Computed values

FePO4 (Pna21)
functional: r2SCAN+U
isochoric heat capacity (50 K): 22.8 J/(mol K)
isochoric heat capacity (100 K): 43.8 J/(mol K)
isochoric heat capacity (200 K): 76.2 J/(mol K)
isochoric heat capacity (298 K): 97.8 J/(mol K)
isochoric heat capacity (600 K): 129.0 J/(mol K)
isochoric heat capacity (1000 K): 141.0 J/(mol K)

SnSrOTe (Pnma)
functional: r2SCAN+rVV10
isochoric heat capacity (50 K): 41.2 J/(mol K)
isochoric heat capacity (100 K): 66.8 J/(mol K)
isochoric heat capacity (200 K): 85.2 J/(mol K)
isochoric heat capacity (298 K): 92.0 J/(mol K)
isochoric heat capacity (600 K): 97.6 J/(mol K)
isochoric heat capacity (1000 K): 98.8 J/(mol K)

SrRh4Si3 (P4/mmm)
functional: DFT-r2SCAN
isochoric heat capacity (50 K): 37.6 J/(mol K)
isochoric heat capacity (100 K): 98.4 J/(mol K)
isochoric heat capacity (200 K): 157.6 J/(mol K)
isochoric heat capacity (298 K): 178.4 J/(mol K)
isochoric heat capacity (600 K): 193.6 J/(mol K)
isochoric heat capacity (1000 K): 197.6 J/(mol K)

Cs2KCoF6 (Immm)
functional: r2SCAN+U
isochoric heat capacity (50 K): 81 J/(mol K)
isochoric heat capacity (100 K): 147 J/(mol K)
isochoric heat capacity (200 K): 204 J/(mol K)
isochoric heat capacity (298 K): 226 J/(mol K)
isochoric heat capacity (600 K): 243 J/(mol K)
isochoric heat capacity (1000 K): 247 J/(mol K)